Ca₂(SO₃)₂·H₂O (space group Pbcn, no. 60) was studied in DFT-r2SCAN, where its elastic modulus c44 equals 22.9 GPa, its elastic modulus c55 equals 37.5 GPa and its elastic modulus c66 equals 33.2 GPa. Within r2SCAN+rVV10, C₄H₁₄O₆P₂Sn (space group P2₁/c, no. 14) is found to have a maximum phonon frequency of 3163 cm^-1, an average phonon wavenumber of 1081 cm^-1, a Debye characteristic temperature from the first moment of the phonon spectrum of 2075 K, a widest phononic band gap of 957 cm^-1, a vibrational energy at 0 K of 201.1 meV atom⁻¹ and a specific heat at constant volume at 298 K of 0.867 kJ/(kg K). Within r2SCAN+rVV10, Mg₂P₂Se₆ (space group R3̄, no. 148) is found to have a density of states effective mass for electrons of 3.0 m_0, a CB effective density of states at 300 K of 1.3e+20 cm^-3, a CB1–CB2 separation of 0.13 eV, a mh of 0.97 m_0, a hole DOS effective mass of 3.9 m_0 and a Nv at 300 K of 2e+20 cm^-3. The (100) surface of SrMgB2O5 (space group C2/c) was studied in DFT-r2SCAN, where its surface energy γ equals 0.69 J/m2. Within DFT-r2SCAN, TaVIr2O8 (space group Immm) (+0.5% biaxial strain in the (001) plane) is found to have a N(E) within ~0.4 eV of EF of 0.310 states/eV per atom, a spin polarization near the Fermi level of 27.39 %, a maximum local spin moment of 1.099 μB, a total energy per atom referenced to zero strain of 1.142 meV atom⁻¹ and an average in-plane stress (tensile positive) of 3.363 GPa. Within DFT-HSE06, CdAlSbTe (space group R3m) is found to have an atomic volume of 32.0 A^3/atom. Within DFT-r2SCAN, S/Ta site exchange in Ta₂S₃ (space group P6₃22, no. 182) (charge: 0) (remark: ends as another defect, in which an exchanged atom lies far from the site that it was given) is found to have a ΔE for site exchange of a nearby atom pair of 3.57 eV. Within r2SCAN+U shifted to the HSE06 gap, PbMn₂O₆ (space group P3̄1m, no. 162) is found to have an ordinary refractive index at 589 nm of 2.94 and a refractive index n in the crystallographic c direction at λ = 589 nm of 2.80. Within DFT-r2SCAN, the (112̄0) facet of Ti₃Fe₂Ga₃ (space group P6̄2m, no. 189) (terminated by 2 Ga, with Ga beneath) is found to have a WF of 4.67 eV. Within DFT-HSE06, C₁₀H₁₆O₄ (space group P2₁, no. 4) is found to have a calculated bandgap energy of 5.97 eV. Within DFT-r2SCAN, TcMn₂B (space group Cmcm, no. 63) is found to have a bulk modulus K of 185 GPa. Within MACE-MPA-0 (machine-learned potential), BaMgZn₂ (space group Fm3̄m, no. 225) is found to have a formation energy per atom of -0.08 eV/atom. Within r2SCAN+U, MgFe₂Cr₃O₈ (space group Cm, no. 8) is found to have a formation energy per atom of -2.25 eV/atom. Within DFT-r2SCAN, LiAc₃Ru₂O₉ (space group P3̄m1, no. 164) is found to have a magnetic moment per atom of 0.27 μB per atom. Ti₄V(PO₄)₆ (space group R3̄, no. 148) was studied in r2SCAN+U, where its elastic modulus c15 equals -2.6 GPa. Within DFT-r2SCAN, Ag₄Ga₃ (space group R3̄, no. 148) is found to have an atomic volume of 17.3 A^3/atom. Sc₅Ag₄In (space group P4/mmm, no. 123) was studied in DFT-PBEsol, where its atomic volume equals 19.9 A^3/atom. Within DFT-HSE06, V₄GaSn (space group P4/mmm, no. 123) (on the lattice of V4GaGe) is found to have a lowest q = 0 optical phonon frequency ν_opt (minus sign if imaginary) of 132.8 cm^-1. Th2SbON (space group I-4m2) was studied in DFT-HSE06, where its calculated bandgap energy equals 0.99 eV. Within DFT-r2SCAN, stannite Cu₂ZnGeSe₄ (space group I4̄2m, no. 121) is found to have a calculated density of 5.539 g/cm^3, a mean NN distance of 2.406 Å, a unit-cell parameter a of 5.579 Å, a length of lattice vector c of 11.19 Å and a ⟨dNN⟩ (Zn site, 4-fold coordination) of 2.477 Å. When it is measured, the density is 5.48 g/cm³ (stannite, pycnometry) and a = 5.61 Å (reported as stannite, Cu/Zn disorder likely, X-ray diffraction). ScRh₄CuAl₂ (space group P4/mmm, no. 123) was studied in DFT-r2SCAN, where its Al 3p PDOS per atom integrated over occupied states equals 2.1 and its occupied Al 3p band centre relative to EF equals -3.46 eV. Within DFT-r2SCAN, Ag₃NbI₂F₆ (space group C2/m, no. 12) is found to have an effective mass of holes at 2° to the ab-plane normal of 0.75 m_0, a hole effective mass along b of 1.0 m_0 and a hole effective mass mh* at 2° from [100] of 2.3 m_0. ZrTiAsP (space group P6₃mc, no. 186) was studied in DFT-r2SCAN, where its zz component of the P electric-field-gradient tensor in its principal axis system equals 0.89 ×10²¹ V/m² and its EFG asymmetry parameter η at the P site equals 0.00. Within DFT-r2SCAN, Li₆Gd(BO₃)₃ (space group P2₁/c, no. 14) (at 300 K) is found to have a third- to second-order force ratio F3/F2 in percent at classical thermal displacements of 15, a four-phonon scattering as a percentage of all scattering of heat-carrying phonons of 15 and a percentage contribution of tunneling to thermal conductivity of 39.